According to DFT-LDA, vacancy-ordered double perovskite cesium hexabromostannate has a birefringence Δn (ne − no) of 0.000.